Within DFT-r2SCAN, Sr2AlRu2VO10 [C2] is found to have a unit cell volume of 412.2 Å³ and a number of formula units Z of 2.

Within DFT-PBEsol, KSnAs [P6_3/mmc] is found to have a unit cell volume of 196.3 Å³ and a number of formula units Z of 2.

HfGeTi2O8 [I-4m2] was studied in SevenNet-l3i5 (machine-learned potential), where its unit cell volume equals 283.2 Å³ and its number of atoms in the cell equals 24.

Within PET-OMAD-S (machine-learned potential), BaMg2Bi2 [C2/m] is found to have a unit cell volume of 333.8 Å³ and a number of formula units Z of 2.

Within optB86b-vdW, Hf3Ni2Cu [P4/mmm] is found to have a unit cell volume (6 atoms) of 95.83 Å³.

Within r2SCAN+SOC, TaPd5 [P2/m] is found to have a unit cell volume of 90.97 Å³, a number of atoms in the cell of 6 and a volume per atom of 15.16 Å³.

Within DFT-PBEsol, Mg3HfB4 [P-6m2] is found to have a unit cell volume of 101.8 Å³, a number of atoms in the cell of 8 and a volume per atom of 12.73 Å³.

Within DFT (LDA), HgMgSeTe [R3m] is found to have a unit cell volume (hexagonal axes) of 356.6 Å³ and a number of formula units Z of 3.

Within DFT-PBEsol, IrZn2Cu4 [R3m] is found to have a unit cell volume (hexagonal axes, Z = 3) of 263.7 Å³.

Within DFT-r2SCAN, Mg4VO5 [R-3m] is found to have a unit cell volume (hexagonal axes) of 281.7 Å³ and a number of formula units Z of 3.

Within SevenNet-l3i5 (machine-learned potential), Y2Ni5Si2 [P4/mmm] is found to have a unit cell volume of 134.3 Å³ and a number of formula units Z of 1.

C4N4S3 [Pbcn] was studied in r2SCAN+rVV10, where its unit cell volume equals 678.5 Å³ and its number of formula units Z equals 4.